Computed values

Crystal & Space group & Functional & CBM effective mass [mₑ] \\
\hline
Li$_5$MoO$_5$ & C2/m, monoclinic & r²SCAN+U & 1.40 \\